Simulation summary

When CaPdIn4 (No. 63) is calculated with PET-OMat-S (machine-learned potential), the atomic volume is 24 A^3/atom.
Experiment gives CsPF6 (Fm-3m) a formation enthalpy of -2379 kJ/mol (298 K). We ran DFT-r2SCAN on CsPF6 (R-3) and found that its heat of formation is -3.0 eV per atom.
We ran HSE06 with spin–orbit coupling on holes in Zr3TiS8 (R-3m) and found that its Seebeck coefficient at room temperature and a carrier concentration of 1e+18 cm⁻³ is 610 uV/K, its Seebeck coefficient at room temperature and a carrier concentration of 1e+19 cm⁻³ is 412 uV/K, its Seebeck coefficient at room temperature and a carrier concentration of 1e+20 cm⁻³ is 216 uV/K and its Seebeck coefficient at room temperature and a carrier concentration of 1e+21 cm⁻³ is 61 uV/K.
We ran r2SCAN+rVV10 on KNa2Sb (No. 225) and found that its compression modulus is 22 GPa.
We ran DFT-r2SCAN on La2GaAl (No. 11) and found that its ħω_p is 2.41 eV, its r.m.s. Fermi speed is 3.09 ×10⁵ m/s, its bulk resistivity × electron mean free path is 29.9 ×10⁻¹⁶ Ω m², its minimum unscreened plasma frequency is 2.07 eV, its maximum plasma frequency is 2.81 eV and its resistivity × MFP along the best axis is 21.6 ×10⁻¹⁶ Ω m².
When SrTa2O6 (strontium metatantalate) (No. 123) is calculated with DFT-r2SCAN, the Ta quadrupolar coupling constant CQ (absolute value) is 104 MHz and the max. NQR freq. (Ta) is 22.4 MHz.
We ran DFT-r2SCAN on Ca8Pt2Cu (No. 8) and found that its ħω_p is 2.51 eV, its r.m.s. Fermi speed is 3.17 ×10⁵ m/s, its bulk resistivity × electron mean free path is 26.8 ×10⁻¹⁶ Ω m², its minimum unscreened plasma frequency is 2.40 eV, its maximum plasma frequency is 2.64 eV and its resistivity × MFP along the best axis is 24.4 ×10⁻¹⁶ Ω m².
We ran DFT-r2SCAN on FeHf on a hafnium oxide substrate (remark: a learned potential made the glass; this method failed a lab check: effective work function on HfO₂) and found that its effective metal work function is 3.634 eV.